{"compound": "ordered In2.5Al0.5P2Bi", "space_group": "No. 156", "method": "SevenNet-l3i5 (machine-learned potential)", "shear modulus (VRH average) [GPa]": 14.51, "Hill-averaged Young's modulus [GPa]": 39.30, "elastic stiffness coefficient c11 [GPa]": 65.36, "elastic stiffness coefficient c12 [GPa]": 30.12, "elastic stiffness coefficient c13 [GPa]": 34.85, "elastic stiffness coefficient c33 [GPa]": 77.14}